compound  symmetry  functional  calculated band gap in one spin channel [eV]
trigonal MgPt2O6  P-31m, no. 162  DFT-HSE06  3.71
monoclinic Rb2CePaTe4  P2/m, no. 10  DFT-HSE06  2.25